DFT results

MS2 run on NiZnGeO4 (Cmcm), substitutional F impurity at the O site (FO) (3-fold site), x_F = 12.5% (remark: not the ground state; doubtful: the moment doesn't fit the electron count, so bands are partly filled on this k-mesh) finished: theoretical energy separation between the highest filled and lowest empty states = 0.000 eV
r2SCAN run on Na2AuSn3 (P63/mmc), In substituting for Na (6-fold site), 1 in 8 finished: theoretical energy separation between the highest filled and lowest empty states = 0.000 eV